r²SCAN+rVV10 predicts that HfZrNbTe6 (space group No. 156) (biaxially strained by -1.6% in the (0001) plane) (remark: without LO-TO splitting) has a top optical phonon of 247 cm-1.
DFT-r2SCAN predicts that Cu2RhF6 (space group No. 58) has a mean phonon frequency of 257 cm-1, a Debye temperature of the mean phonon frequency of 494 K, a widest phonon gap of 55 cm-1, a zero point energy of 47.9 meV/atom and an isochoric specific heat at 298 K of 0.561 J/(g K).